Calculated properties

1. Al5Cu3NiCo (Cm, No. 8): PET-OMat-S (machine-learned potential) cell volume V 268.8 Å³, number of formula units Z 2
2. GeZrO3 (Amm2, No. 38): DFT-PBE unit-cell volume (10 atoms) 145.5 Å³
3. InHfN2 (P4/mmm, No. 123): DFT-r2SCAN cell volume V 49.45 Å³, number of atoms in the cell 4
4. GaAlCdSe4 (I-4, No. 82): DFT-r2SCAN unit cell volume 364.7 Å³, number of atoms in the cell 14
5. D022-Ga3Ti: PET-OMAD-S (machine-learned potential) unit cell volume 121.7 Å³, number of formula units Z 2
6. BiIn3Ni2 (Fmm2, No. 42): DFT-r2SCAN unit-cell volume 461.8 Å³, number of atoms in the cell 24
7. InBiAs2 (R3m, No. 160): rev-vdW-DF2 conventional cell volume (hexagonal axes) 304.4 Å³, number of formula units Z 3
8. Cr2KF12 (P-1, No. 2): r2SCAN+U+rVV10 volume of the unit cell 189.8 Å³, number of atoms in the cell 15
9. Mg4YPr (P4/nmm, No. 129): DFT-r2SCAN cell volume V 316.3 Å³, number of formula units Z 2
10. CoCaGe2O6 (C2/c, No. 15): r2SCAN+U unit cell volume 478.8 Å³, number of formula units Z 4
11. Ga5Lu3O12 (Ia-3d, No. 230): DFT-r2SCAN volume of the conventional unit cell (Z = 8) 1803 Å³
12. ZnHf2N (R-3m, No. 166): MS-B86bl unit cell volume (hexagonal axes, 12 atoms) 183.9 Å³
13. HfAl2MgO6 (R3, No. 146): DFT-r2SCAN unit-cell volume (hexagonal axes, 30 atoms) 289.6 Å³, volume per atom 9.655 Å³
14. GaInAsSb (R3m): MACE-MPA-0 (machine-learned potential) cell volume V (hexagonal axes, 12 atoms) 356.8 Å³
15. Al2Ga2Ca (I4/mmm, No. 139): DFT-r2SCAN unit cell volume 197.0 Å³, number of formula units Z 2, volume per atom 19.70 Å³
16. SnNiO3 (R-3, No. 148): rigid-ion Morse (force field) cell volume V (hexagonal axes) 337.7 Å³, number of formula units Z 6
17. AlMn2Mo (Fm-3m, No. 225): DFT-r2SCAN (remark: doubtful) volume of the conventional unit cell 231.6 Å³, number of formula units Z 4
18. In2Na2SiGe3O12 (P1, No. 1): DFT-r2SCAN volume of the unit cell 246.8 Å³, number of atoms in the cell 20
19. HgK4P2 (R-3m, No. 166): r2SCAN+rVV10 cell volume V (hexagonal axes, Z = 3) 732.5 Å³, volume per atom 34.88 Å³
20. AgCu2Ru (F-43m, No. 216): HSEsol volume of the unit cell 221.6 Å³, number of formula units Z 4
21. Al7GaO12 (R-3, No. 148): DFT-HSE06 volume of the conventional unit cell (hexagonal axes) 1033 Å³, number of formula units Z 6, volume per atom 8.610 Å³
22. 6H-ZnS (P63mc): DFT-PBE conventional cell volume 241.9 Å³, number of formula units Z 6
23. PdNiLa (Immm, No. 71): DFT-r2SCAN unit-cell volume 251.4 Å³, number of atoms in the cell 12, volume per atom 20.95 Å³
24. LuB2C (Pbam, No. 55): r2SCAN+rVV10 cell volume (16 atoms) 160.2 Å³
25. SnHgAg2TeS3 (Cm, No. 8): DFT-r2SCAN unit-cell volume (16 atoms) 426.2 Å³
26. C15 Rh2Y: r2SCAN+D3 unit cell volume 415.7 Å³, number of atoms in the cell 24
27. NbMgN2 (P63/mmc, No. 194): DFT-r2SCAN unit cell volume (Z = 2) 83.04 Å³
28. Cu5Pt (C2/m, No. 12): MEAM (force field) unit-cell volume (Z = 2) 149.5 Å³, volume per atom 12.46 Å³
29. Mn2Ti3AlS8 (R-3m): PET-OMat-S (machine-learned potential) unit cell volume (hexagonal axes) 796.1 Å³, number of formula units Z 3
30. Al2O3 (R3m, No. 160): MACE-MPA-0 (machine-learned potential) unit cell volume (hexagonal axes, Z = 3) 139.5 Å³
31. TiCa6S8 (Fm-3m, No. 225): DFT-r2SCAN unit cell volume (Z = 4) 1419 Å³, volume per atom 23.66 Å³
32. trigonal Se (P3221): DFT (LDA) unit cell volume 69.20 Å³, number of atoms in the cell 3, volume per atom 23.07 Å³